* tetragonal ZrCrN2 [P4/mmm]: PBEsol (remark: another spin order may be lower) total spin moment 2.84 μB/formula unit
* orthorhombic AgHCl3 [Pnma]: PBEsol total magnetic moment 0.00 μB/formula unit